Simulation summary

Within r2SCAN meta-GGA, LaHfO2N (space group I212121) (remark: signs depend on the cell's orientation) is found to have an ionic contribution to the clamped EO tensor element r<sub>52</sub> of 4.25 pm/V, an ionic contribution to the clamped EO tensor element r<sub>63</sub> of 3.44 pm/V and an ionic contribution to the clamped EO tensor element r<sub>41</sub> of 1.11 pm/V.

Within r2SCAN+rVV10, C<sub>11</sub>H<sub>12</sub>O<sub>4</sub> (space group P-1, #2) is found to have a conduction-band density-of-states effective mass of 9.5 m₀, a CB effective density of states at 300 K of 7.4e+20 per cm³, an energy offset of the second conduction band from the first of 0.00 eV, a hole effective mass m<sub>p</sub>* of 9.0 m₀, a density-of-states mass m<sub>d</sub>* for holes of 9.0 m₀ and an effective valence band density of states (300 K) of 6.8e+20 per cm³.

Mn<sub>2</sub>FeF<sub>8</sub> (space group I-42m, #121) was studied in r2SCAN+U, where its reflectance at 450 nm equals 12 %, its reflectance at 550 nm equals 6 %, its reflectance at 633 nm equals 3 % and its reflectance at 650 nm equals 4 %.

Sr<sub>2</sub>Mg<sub>4</sub>Zn<sub>3</sub>Al (space group P-4m2, #115) was studied in r2SCAN meta-GGA, where its lightness in the CIE L*a*b* color space equals 82, its color coordinate a* equals 5, its yellowness (b*) equals 3 and its chroma C* equals 6.

Within r2SCAN with HSE06 band edges, interstitial S in NdEr3S6 (space group P21/m) (in the growth that favours it most) (remark: further charges may be stable) is found to have an energy of defect formation with the Fermi level at the gap centre of 1.16 eV.

Within MACE-MPA-0 (machine-learned potential), Cd5Hg3Se4Te4 (space group R3m) is found to have a volume per atom of 33.8 Å³/atom.

the AlP/AlAs<sub>0.5625</sub>P<sub>0.4375</sub> interface, pseudomorphic on AlP(001) was studied in HSE06+SOC, where its barrier height for electrons going from AlP to AlAs<sub>0.5625</sub>P<sub>0.4375</sub> equals 0.053 eV, its barrier height for holes going from AlP to AlAs<sub>0.5625</sub>P<sub>0.4375</sub> equals -0.450 eV, its theoretical band gap E<sub>g</sub> of AlP equals 2.250 eV and its theoretical band gap E<sub>g</sub> of AlAs<sub>0.5625</sub>P<sub>0.4375</sub> equals 1.853 eV.

Within r2SCAN with HSE06 band edges, a substitutional Co impurity at the Zr site in ZrSi<sub>2</sub>O<sub>6</sub> (space group C2/c, #15) (growth conditions most conducive to defect formation) (remark: further charges may be stable) is found to have a formation energy in the +1 charge state with the Fermi level at the valence band maximum of 1.76 eV, a formation energy in the 0 charge state with the Fermi level at the valence band maximum of 2.27 eV, a formation energy in the -1 charge state with the Fermi level at the valence band maximum of 4.39 eV, a formation energy in the -2 charge state with the Fermi level at the valence band maximum of 8.32 eV and a formation energy in the -3 charge state with the Fermi level at the valence band maximum of 15.11 eV.